Formula  Space group  expt.  Theory  Result
ilmenite-type ZnGeO3  R-3, #148  -  r²SCAN  fixed-lattice el-ph contribution to dE_g/dT at 300 K -0.58 meV/K; electron-phonon zero-point renormalization of the band gap (fixed lattice) -457 meV; constant-volume vibrational band-gap renormalisation at 300 K -544 meV
Al2 Cu3 Ga1 Se6  C2, #5  -  r²SCAN  dE_g/dT at 300 K -0.30 meV/K; zero-point renormalisation (ZPR) of Eg -70 meV; band gap renormalization at 300 K -123 meV; thermal shift of the energy gap on going from 0 to 300 K -53 meV; isotropic average of the electronic dielectric tensor 7.70
strontiofluorite (SrF2)  -  electronic permittivity 2.08 (square of refractive index, labelled sodium D line)  r²SCAN  dE_g/dT at 300 K -2.05 meV/K; zero-point renormalisation (ZPR) of Eg -738 meV; band gap renormalization at 300 K -1100 meV; thermal shift of the energy gap on going from 0 to 300 K -362 meV; isotropic average of the electronic dielectric tensor 2.20